First-principles data

DFT-r2SCAN gives Ir3Hf5 (#193) an unscreened free-electron (Drude) plasma energy of 2.46 eV, a lowest bare plasma energy over all polarisations of 1.90 eV, a lowest-energy plasmon of 15.32 eV, a solar absorptance αs (opaque) of 43 %, a visible light transmission (VLT) through a 10 nm film of 20 % and a bandwidth of hyperbolic dispersion of 0.00 eV. DFT-HSE06 gives Zn2AgNi2Ca (#164) a formation energy of -0.09 eV atom⁻¹. r2SCAN+rVV10 predicts that USr2Cs3Te6 (#12) has a net magnetic moment μ of 0.00 μ_B/atom. DFT-r2SCAN gives NbMgSr2O6 (#225) a number of 4d electrons per niobium atom in filled states of 2.6, a centre of gravity of the occupied Nb 4d states with respect to the Fermi energy of -3.46 eV, a number of 2p electrons per oxygen atom in filled states of 5.1 and a centre of gravity of the occupied O 2p states with respect to the Fermi energy of -1.86 eV. DFT-r2SCAN predicts that PtNi3Y2As4 (#115) has a calculated Eg (with SOC) of 0.00 eV. DFT-r2SCAN gives VBa2N3 (#63) a density-of-states mass of conduction electrons of 0.80 m_0, a NC (300 K) of 1.8e+19 per cm³, a spacing of the two lowest CBs of 0.70 eV, a hole effective mass of 4.6 m_0, a m*_DOS,h of 6.0 m_0 and an effective density of states in the valence band at room temperature of 3.7e+20 per cm³. r2SCAN + SOC predicts that MnSiB (#11) has an orbital moment μL of Mn for b-axis magnetisation of 0.004 μ_B. PBEsol+D3 predicts that a (0 1 0) slab of gallium monoxide (GaO) (#71) (film 9.9 angstroms in thickness) has a VBM depth below vacuum of 5.31 eV. r2SCAN+rVV10 predicts that PuP2H8Cl6 (Fm-3m) has a formation energy relative to the convex hull of 24 meV atom⁻¹, a cohesive energy Ec of 3.06 eV atom⁻¹, a density of 2.90 g cm⁻³ and a formation energy with SOC of -0.861 eV atom⁻¹. r2SCAN + SOC gives α-LiUO6As (#2) a spin-orbit-induced spin splitting in the valence band of 0.00 meV, an α (VB spin splitting) of 0.00 eV Å, a conduction-band spin splitting of 0.00 meV and a SOC-induced spin-splitting parameter α (conduction band) of 0.00 eV Å. As measured, NbO2 (I41/a) has a formation enthalpy of -796.2 kJ/mol, or -2.751 eV/atom (298 K). SCAN+rVV10 gives niobium dioxide (NbO2) (#194) a formation energy of -2.51 eV atom⁻¹. r2SCAN+U predicts that UNiBa2O6 (#225) (temp. 600 K) has a third-order force as a percentage of the second-order force for classical thermal displacements of 19, a percent of heat-carrying phonon scattering due to four-phonon processes of 20 and a percent of lattice heat conduction due to interband phonon tunneling of 21. DFT-r2SCAN predicts that NaLi2Sb (Amm2) has an electron effective mass m* of 0.22 m_0. DFT-r2SCAN predicts that PtPd2Nb2 (#71) has a σ_abs/V for a small spherical nanoparticle in water at λ = 400–700 nm of 11 μm²/μm³ and a σ_abs/V for a small spherical nanoparticle in water at λ = 700–1350 nm of 4.3 μm²/μm³. DFT-r2SCAN predicts that PdK2Te2 (#36) has a density of 4.327 g cm⁻³, a mean nearest-neighbor separation of 2.989 Å, a unit cell dimension a of 4.031 Å, a b lattice parameter of 12.77 Å, a lattice parameter c of 13.12 Å and an average of the 2 shortest interatomic distances from the Te site of 2.665 Å. r2SCAN with HSE06 band edges gives terbium on the calcium site in MgCa3O4 (#65) (defect at 4f (0.25, 0.25, 0.5), synthesis conditions under which it forms most readily) (remark: further charges may be stable) a midgap formation energy of -1.43 eV.